DFT results

Sr3FeGe2O9 (P-3m1) was studied in r2SCAN+U, where its G-modulus equals 98.2 GPa, its E equals 243 GPa, its lateral contraction ratio ν equals 0.23, its ρ_calc equals 5.99 g/cm^3, its bulk modulus equals 152 GPa and its universal anisotropy index A^U equals 0.48. Within r²SCAN, K3NaOs2O8 (P-3m1, trigonal) is found to have an electron effective mass of 12.00 m_0. Ca2NiSn3 (Fmmm, orthorhombic) was studied in r²SCAN, where its main component Vzz of the EFG tensor at Ni equals -0.70 ×10²¹ V/m², its η of the EFG at Ni equals 0.39, its unsigned quadrupole coupling constant (QCC) of Ni equals 2.75 MHz and its highest nuclear quadrupole resonance frequency of nickel equals 1.41 MHz. Within r²SCAN, Sc8RuSn2 (Immm, orthorhombic) is found to have a magnetic moment per atom of 0.43 μB/atom.